DFT results

With r²SCAN+rVV10, we obtain for melt-quenched amorphous Si22C40H38 (at.%, density 1.772 g/cm³) (remark: a learned potential made the glass; this method failed its lab check; its conductivities tend to be low) a Allen-Feldman thermal conductivity (600 K) of 0.710 W/(m K).
Calculations on CoCuTeO6 [No. 7] with r²SCAN+U yield a mean Bader basin volume (Cu) of 7.4 Å³, a mean Bader basin volume (Co) of 7.2 Å³, a mean Bader basin volume (Te) of 8.6 Å³ and a mean Bader basin volume (O) of 11.1 Å³.
With r2SCAN, we obtain for ZnAu3Cu3 [No. 176] a field gradient Vzz (Cu) of -1.23 ×10²¹ V/m², a field gradient's asymmetry (Cu) of 0.99, a quadrupole coupling size (Cu) of 6.52 MHz, a highest NQR line (Cu) of 3.75 MHz, a field gradient Vzz (Zn) of -0.75 ×10²¹ V/m² and a field gradient's asymmetry (Zn) of 0.00.
With r2SCAN, we obtain for LaAgMo2O8 [I-4] a static dielectric constant of 13.0.
Calculations on Ba2SbI [No. 166] with r²SCAN+rVV10 yield an electrons per atom (filled shells, I 5p) of 5.7 and a band centre from the valence band top (filled shells, I 5p) of -3.71 eV.
With r²SCAN+D3(BJ), we obtain for BiCs2SbO4 [No. 5] a mean electronic relative permittivity of 3.519 and a long-wavelength refractive index (mean over directions) of 1.876.
Calculations on a native Sc interstitial in scandium iodide [No. 148] with r²SCAN+rVV10 with HSE06 band edges (remark: further charges may be stable) yield a zero phonon line (electron capture at charge +3) of 1.64 eV, a relaxation energy (electron capture at charge +3) of 0.15 eV, a mean phonon energy (electron capture at charge +3) of 23 meV, a lower bound on the Huang Rhys factor (electron capture at charge +3) of 6.5, a classical barrier to nonradiative capture (electron capture at charge +3) of 3.82 eV and an emission peak if radiative (electron capture at charge +3) of 1.50 eV.
Calculations on the bismuth oxide (0 1 0) surface [No. 60] (5.2 Å thick film) with MACE-MPA-0 (machine-learned potential) yield a surface energy of 0.28 J/m².
Calculations on RePt2 [Immm] with r2SCAN yield a density of 21.49 g/cm³, an energy above competing phases of 50 meV/atom, a cohesive energy of 6.41 eV/atom and a states at Fermi level of 0.59 per eV per atom.
With r²SCAN+U, we obtain for RhFeNi2O6 [No. 146] a shear modulus of 85.2 GPa, a Young's modulus of 224 GPa, a Poisson ratio of 0.31, a density of 6.21 g/cm³, a hydrostatic bulk modulus of 201 GPa and a universal anisotropy index of 0.05.
With r2SCAN, we obtain for Tl3K2CsF6 [No. 12] a hole mass (along b) of 1.6 m_e and a hole mass (along c) of 4.4 m_e.
Calculations on cubic Laves phase Pt2Ca with r2SCAN yield a superconducting temperature at other mu star (0.10) of 1.4 K and a superconducting temperature at other mu star (0.16) of 0.41 K.
With r2SCAN, we obtain for Cu2TlO2 [No. 57] a formation energy of -0.62 eV per atom.
Calculations on silicon ditelluride [No. 72] (biaxially strained by +1.5% in the (001) plane) with rVV10 yield a lowest optical phonon at the zone centre (negative if imaginary) of 42.28 cm⁻¹.
With r2SCAN, we obtain for Mg4Y5La [No. 123] a formation energy of -0.07 eV per atom.
Calculations on Zn2Na2O3 [No. 14] with r²SCAN + spin-orbit coupling yield a undoped Seebeck coefficient with scattering by density of states (900 K) of -887 μV/K.
With HSE06, we obtain for C6H6N2S [No. 14] a calculated band gap of 3.33 eV.
With r2SCAN, we obtain for In2BaF8 [No. 12] a vibrational free energy (50 K) of 47 meV/atom, a vibrational free energy (100 K) of 45 meV/atom, a vibrational free energy (200 K) of 32 meV/atom, a vibrational free energy (298 K) of 11 meV/atom, a vibrational free energy (600 K) of -95 meV/atom and a vibrational free energy (1000 K) of -294 meV/atom.
With r2SCAN, we obtain for BiInPd2 [No. 123] a mean Bader charge (Pd) of -0.48 e, a mean Bader charge (In) of 0.70 e and a mean Bader charge (Bi) of 0.27 e.
With r²SCAN+rVV10, we obtain for Tm2ErK3Se6 [No. 12] an electron effective mass of 0.50 electron masses.
With SevenNet-0 (machine-learned potential), we obtain for Cr6Ti2C4AsP3 [No. 8] (remark: without LO-TO splitting) a highest zone-center phonon of 642 cm⁻¹.
Calculations on Th-site Nb in thorium nitride fluoride [No. 166] with r²SCAN with HSE06 band edges (remark: further charges may be stable) yield an emission width at 300 K (hole capture at charge 0) of 0.58 eV.
With r2SCAN, we obtain for BiTi2N [No. 194] a volume of 15.4 Å³ per atom.
With r²SCAN+rVV10, we obtain for MoCrS4 [No. 187] (temp. 600 K) a lattice thermal conductivity of 25 W/(m K), an isotopically pure lattice thermal conductivity of 26 W/(m K), a lattice thermal conductivity in 100 nm grains of 15 W/(m K), a lattice thermal diffusivity of 11 mm²/s, an isochoric heat capacity of 2.24 MJ/(m³ K) and a heat capacity weighted anharmonic linewidth percent of frequency of 0.64.